First-principles data

crystal	symmetry	theory	ρλ figure of merit along the worst transport axis [×10⁻¹⁶ Ω m²]
Y2Ni4GeSb3	P-4m2	r2SCAN meta-GGA	25.9
tetragonal Ba2In4GaGe3 (barium indium gallium germanide)	P-4m2	r2SCAN meta-GGA	335